Simulation summary

Q: What does r2SCAN give for Rh2NiSi (Fm-3m)?
A: The energy above hull is 56 meV/atom, the cohesive energy is 5.56 eV/atom, the states at Fermi level is 0.55 per eV per atom, the unenhanced Sommerfeld coefficient is 5.20 mJ/(mol K²) and the density is 9.77 g/cm³.

Task: estimate the r2SCAN result for Sc8IrZn2 (C2/m).
Answer: energy above hull 39 meV/atom, cohesive energy 4.22 eV/atom, states at Fermi level 0.61 per eV per atom, unenhanced Sommerfeld coefficient 15.7 mJ/(mol K²), density 4.92 g/cm³ and formation energy with spin-orbit coupling -0.375 eV/atom

Q: What does r2SCAN give for Ti4N5 (titanium nitride) (I4/m, No. 87)?
A: The energy above hull is 43 meV/atom, the cohesive energy is 6.47 eV/atom, the states at Fermi level is 0.22 per eV per atom, the unenhanced Sommerfeld coefficient is 4.77 mJ/(mol K²) and the density is 4.74 g/cm³.

Q: What does r2SCAN give for the Zr-Fe-Pt compound Zr6Fe2Pt (Immm, No. 71)?
A: The energy above hull is 113 meV/atom, the cohesive energy is 5.69 eV/atom, the states at Fermi level is 0.82 per eV per atom, the unenhanced Sommerfeld coefficient is 17.28 mJ/(mol K²), the density is 8.14 g/cm³ and the formation energy with spin-orbit coupling is -0.234 eV/atom.

Task: estimate the r2SCAN+rVV10 result for Rb3BiPu3S8 (rubidium bismuth plutonium sulfide) (R-3m, No. 166).
Answer: energy above hull 1 meV/atom, cohesive energy 4.38 eV/atom, states at Fermi level 0.60 per eV per atom, unenhanced Sommerfeld coefficient 21.1 mJ/(mol K²), density 5.44 g/cm³ and formation energy with spin-orbit coupling -1.634 eV/atom

Q: What does r2SCAN give for the Cu-Au-Zn compound CuAu3Zn4 (R-3m, No. 166)?
A: The energy above hull is 20 meV/atom, the cohesive energy is 2.69 eV/atom, the states at Fermi level is 0.24 per eV per atom, the unenhanced Sommerfeld coefficient is 4.48 mJ/(mol K²), the density is 12.75 g/cm³ and the formation energy with spin-orbit coupling is -0.192 eV/atom.

Q: What does r2SCAN+rVV10 give for inverse perovskite SnNd3N (remark: 4f levels left out)?
A: The energy above hull is 0.0 meV/atom, the states at Fermi level is 0.57 per eV per atom, the unenhanced Sommerfeld coefficient is 6.70 mJ/(mol K²), the density is 7.59 g/cm³ and the formation energy with spin-orbit coupling is -1.145 eV/atom.

Task: estimate the r2SCAN result for YPt2B2 (C2/c).
Answer: energy above hull 68 meV/atom, cohesive energy 6.40 eV/atom, states at Fermi level 0.40 per eV per atom, unenhanced Sommerfeld coefficient 4.65 mJ/(mol K²), density 11.49 g/cm³ and formation energy with spin-orbit coupling -0.819 eV/atom

Task: estimate the r2SCAN result for Y2PdGe (yttrium palladium germanide) (Amm2, No. 38).
Answer: energy above hull 17 meV/atom, cohesive energy 5.02 eV/atom, states at Fermi level 0.40 per eV per atom, unenhanced Sommerfeld coefficient 3.76 mJ/(mol K²) and density 6.48 g/cm³

Q: What does r2SCAN give for the Ca-Ni-Cu compound CaNiCu2 (R-3m, No. 166)?
A: The energy above hull is 61 meV/atom, the cohesive energy is 3.69 eV/atom, the states at Fermi level is 0.50 per eV per atom, the unenhanced Sommerfeld coefficient is 4.68 mJ/(mol K²) and the density is 5.39 g/cm³.

Q: What does r2SCAN give for the Ca-Mg-In compound Ca8Mg2In (Imm2, No. 44)?
A: The energy above hull is 49 meV/atom, the cohesive energy is 2.17 eV/atom, the states at Fermi level is 0.88 per eV per atom, the unenhanced Sommerfeld coefficient is 22.9 mJ/(mol K²) and the density is 2.03 g/cm³.

Task: estimate the r2SCAN+rVV10 result for the Ir-In-Bi compound IrIn6Bi2 (Amm2, No. 38).
Answer: energy above hull 54 meV/atom, cohesive energy 3.26 eV/atom, states at Fermi level 0.44 per eV per atom, unenhanced Sommerfeld coefficient 9.36 mJ/(mol K²), density 9.46 g/cm³ and formation energy with spin-orbit coupling -0.076 eV/atom

Task: estimate the r2SCAN result for Sc2CoNi3Si4 (scandium cobalt nickel silicide) (P-4m2, No. 115).
Answer: energy above hull 4 meV/atom, cohesive energy 5.32 eV/atom, states at Fermi level 0.43 per eV per atom, unenhanced Sommerfeld coefficient 10.1 mJ/(mol K²) and density 5.35 g/cm³

Q: What does r2SCAN give for Sr2Mg3Cd (R-3m)?
A: The energy above hull is 15 meV/atom, the cohesive energy is 1.81 eV/atom, the states at Fermi level is 0.73 per eV per atom, the unenhanced Sommerfeld coefficient is 10.26 mJ/(mol K²) and the density is 3.31 g/cm³.

Task: estimate the r2SCAN result for the Ni-Pd-Pt compound Ni8PdPt6 (C2/m, No. 12).
Answer: energy above hull 33 meV/atom, cohesive energy 5.11 eV/atom, states at Fermi level 0.90 per eV per atom, unenhanced Sommerfeld coefficient 31.8 mJ/(mol K²), density 14.89 g/cm³ and formation energy with spin-orbit coupling -0.075 eV/atom

Q: What does r2SCAN+rVV10 give for BaZnSnSb2 (barium zinc tin antimonide) (Cmc2_1, No. 36)?
A: The energy above hull is 74 meV/atom, the cohesive energy is 3.12 eV/atom, the states at Fermi level is 0.08 per eV per atom, the unenhanced Sommerfeld coefficient is 0.95 mJ/(mol K²), the density is 6.03 g/cm³ and the formation energy with spin-orbit coupling is -0.530 eV/atom.